According to r²SCAN, HfNiSrS3 (P21/m, no. 11) has a mean Bader charge (Sr) of 1.51 e, a mean Bader charge (Ni) of 0.20 e, a mean Bader charge (Hf) of 2.07 e and a mean Bader charge (S) of -1.26 e. At the r²SCAN level, SnSb4O12 (I4/mmm, no. 139) shows a mean Bader charge (Sn) of 2.55 e, a mean Bader charge (Sb) of 3.16 e and a mean Bader charge (O) of -1.27 e. According to r²SCAN, Re2Sm (P63/mmc, no. 194) has a mean Bader charge (Sm) of 1.41 e and a mean Bader charge (Re) of -0.71 e. According to r²SCAN, AgTiHf2C (P4/mmm, no. 123) has a mean Bader charge (Hf) of 1.53 e, a mean Bader charge (Ti) of 1.33 e, a mean Bader charge (Ag) of -1.94 e and a mean Bader charge (C) of -2.46 e. At the r²SCAN level, RuCuF5 (Imm2, no. 44) shows a mean Bader charge (Cu) of 1.22 e, a mean Bader charge (Ru) of 2.04 e and a mean Bader charge (F) of -0.65 e. According to r2SCAN+U, AlMnLa2O6 (P4/mmm, no. 123) has a mean Bader charge (La) of 2.16 e, a mean Bader charge (Mn) of 1.81 e, a mean Bader charge (Al) of 2.59 e and a mean Bader charge (O) of -1.46 e. According to r²SCAN, KSi2P3 (C2/c, no. 15) has a mean Bader charge (K) of 0.81 e, a mean Bader charge (Si) of 2.08 e and a mean Bader charge (P) of -1.66 e. At the r²SCAN level, Ni2MnS4 (Imma) shows a mean Bader charge (Ni) of 0.71 e, a mean Bader charge (Mn) of 1.32 e and a mean Bader charge (S) of -0.68 e. At the r2SCAN+rVV10 level, ZrSe3 (P21/m) shows a mean Bader charge (Zr) of 1.97 e and a mean Bader charge (Se) of -0.66 e. According to r²SCAN, cubic Laves phase Ni2Gd has a mean Bader charge (Gd) of 1.28 e and a mean Bader charge (Ni) of -0.64 e. According to r²SCAN, Ir2Mg3H12 (Cm, no. 8) has a mean Bader charge (Mg) of 1.72 e, a mean Bader charge (Ir) of -0.33 e and a mean Bader charge (H) of -0.37 e. At the r²SCAN level, TiMn4S8 (R-3m, no. 166) shows a mean Bader charge (Mn) of 1.33 e, a mean Bader charge (Ti) of 1.81 e and a mean Bader charge (S) of -0.89 e. At the r2SCAN+U level, CrSr2SbO6 (I4/m, no. 87) shows a mean Bader charge (Sr) of 1.63 e, a mean Bader charge (Cr) of 1.92 e, a mean Bader charge (Sb) of 3.09 e and a mean Bader charge (O) of -1.38 e. At the r²SCAN level, In4Au2Pd3 (C2/m, no. 12) shows a mean Bader charge (Pd) of -0.47 e, a mean Bader charge (Au) of -0.56 e and a mean Bader charge (In) of 0.63 e. According to r2SCAN+U, Ti3MnO8 (P63mc, no. 186) has a mean Bader charge (Mn) of 2.03 e, a mean Bader charge (Ti) of 2.36 e and a mean Bader charge (O) of -1.14 e. According to r2SCAN+U, PuYbSi2O7 (C2, no. 5) has a mean Bader charge (Yb) of 2.10 e, a mean Bader charge (Pu) of 2.33 e, a mean Bader charge (Si) of 3.33 e and a mean Bader charge (O) of -1.58 e.